| Formula | Symmetry | Case | Theory | Remark | Result |
|---|---|---|---|---|---|
| AsPTe3 | Cm, #8 | - | PET-MAD-S 1.6+D3(BJ) (machine-learned potential) | - | mean atomic volume 28.1 Å³/atom |
| Y6InBiO2 | Fm-3m | +1% uniaxial strain along [110], other dimensions held | HSE06 | - | theoretical band gap 0.00 eV |
| CaY4Pt5 | P4/mmm, #123 | - | r²SCAN | - | interband part of Im ε(ω) at a photon energy of 0.5 eV 25; interband part of Im ε(ω) at a photon energy of 0.75 eV 7.5; interband part of Im ε(ω) at a photon energy of 1 eV 4.4; interband part of Im ε(ω) at a photon energy of 1.25 eV 7.1; interband part of Im ε(ω) at a photon energy of 1.5 eV 14; interband part of Im ε(ω) at a photon energy of 2 eV 11 |
| WRh4Pt4 (100) | I4/mmm, #139 | slab thickness = 8.2 Å | LDA | doubtful: it includes the strain energy of another functional's geometry | surface energy γ 3.16 J/m^2 |
| Tb2FeCo2 | Immm, #71 | - | r2SCAN+DMFT at 600 K with a fixed double counting, paramagnetic, from the conductivity under 0.5 eV | - | plasma energy ħω_p from σ1(ω) below 0.5 eV in dynamical mean-field theory 4.09 eV |
| KNa5Br6 | C2/m, #12 | - | HSE06 | - | theoretical band gap 5.43 eV |
| Zr0.93Ta0.07Ox glass | - | - | r2SCAN with HSE06's shift | a learned potential made the glass | theoretical Tauc optical gap 5.010 eV; optical constant n at 633 nm 2.205 |
| NbRh2Pd | P4/mmm, #123 | - | r²SCAN | - | stiffness matrix element C11 372 GPa; stiffness matrix element C12 189 GPa; stiffness matrix element C13 197 GPa; stiffness matrix element C33 376 GPa; stiffness matrix element C44 152 GPa; stiffness matrix element C66 146 GPa |
| SnSiGe2 | P-4m2, #115 | C replacing Ge (next to 4 Si), 1 out of 16 | LDA | - | substitutional energy 2.06 eV |
| CaPdSi | P2_1/c, #14 | - | r²SCAN | - | phonon energy at 50% accumulation of the 77 K electrical resistivity 9.9 meV |
| CoNi3Si8 | Pm-3m, #221 | neutral Co monovacancy, Co-rich chemical potentials | r²SCAN | - | formation energy of the unrelaxed defect 3.86 eV; change in total magnetic moment 0.0 μ_B |
| 2H-SnS2 | P-3m1, #164 | carriers: holes | PBEsol, with HSE06's band energies | - | μh (best axis, full matrix elements) 23 cm²/Vs; ab-plane hole mobility μh for tetragonal, trigonal or hexagonal symmetry 5 cm²/Vs; hole mobility parallel to the c axis of a uniaxial crystal 23 cm²/Vs; p-type weighted mobility μp(md*/m0)^(3/2) 110 cm²/Vs; hole transport lifetime τtr 7 fs; abs(S) at nh = 10¹⁸ cm⁻³ (same model) 620 μV/K |
| InGa2Al2N5 | R3m, #160 | - | r²SCAN | - | mean atomic volume 11.8 Å³/atom |
| Sr2IrGe | Amm2, #38 | - | WC | - | density of states within about 0.2 eV of the Fermi energy 0.570 states/eV per atom; avg. Fermi velocity vF 3.794 10⁵ m/s |
| hcp Al | - | +1.6% axial strain in the [0001] direction | LDA | - | lowest Γ-point phonon frequency excluding acoustic modes (imaginary reported as negative) 136.9 cm^-1 |
| La3Rh2(CN)2N | I4/mmm, #139 | - | r²SCAN | - | interband part of Im ε(ω) at a photon energy of 0.5 eV 7.7; interband part of Im ε(ω) at a photon energy of 0.75 eV 9.2; interband part of Im ε(ω) at a photon energy of 1 eV 14; interband part of Im ε(ω) at a photon energy of 1.25 eV 9.0; interband part of Im ε(ω) at a photon energy of 1.5 eV 6.8; interband part of Im ε(ω) at a photon energy of 2 eV 5.8 |
| Cs3CdBr5 | I4/mcm, #140 | mobile electrons | r2SCAN + spin-orbit coupling | - | 600 K Seebeck coefficient when doped to 1e+18 carriers per cubic centimeter -497 μV/K; 600 K Seebeck coefficient when doped to 1e+19 carriers per cubic centimeter -301 μV/K; 600 K Seebeck coefficient when doped to 1e+20 carriers per cubic centimeter -128 μV/K |
| ScTa6Sn6 | P6/mmm, #191 | - | r²SCAN | - | g(EF) 0.16 per eV per atom |
| LaB2C2 | P4/mbm, #127 | - | r²SCAN | - | root-mean-square displacement of La along one axis at 298 K 0.064 angstrom; root-mean-square displacement of B along one axis at 298 K 0.065 angstrom; root-mean-square displacement of C along one axis at 298 K 0.065 angstrom |
| amorphous Zn55Sn27In12Ga6 oxide | - | - | r2SCAN+rVV10 | a learned potential made the glass | dens. 6.050 g/cc; Young's modulus of elasticity 104.553 GPa; ⟨CN_cation⟩ 4.783; mean bond distance 2.027 angstrom; formation energy per atom -1.684 eV atom⁻¹ |
| Cs3CaGe2Cl9 | P-3m1, #164 | - | r2SCAN+rVV10 | - | n(Cs 5p) per atom summed over filled states 6.0; occupied Cs 5p band center relative to the valence band maximum -7.67 eV; n(Ge 4s) per atom summed over filled states 1.9; occupied Ge 4s band center relative to the valence band maximum -6.16 eV; n(Ge 4p) per atom summed over filled states 1.5; n(Cl 3p) per atom summed over filled states 5.6 |
| Na2FeCl4 | Pbam | - | r2SCAN+U | - | Bader partial charge averaged over Na sites 0.89 e; Bader partial charge averaged over Fe sites 1.37 e; Bader partial charge averaged over Cl sites -0.79 e |
| VO(S2O7)(SO4) | P-1 | (010) surface, ending in O over 4 O | r2SCAN+rVV10 | - | surface energy γ 0.22 J/m^2 |
| InGaSe3 | R3m, #160 | - | r2SCAN+rVV10 | - | sliding barrier ΔE_slide 2.13 meV/Å^2 |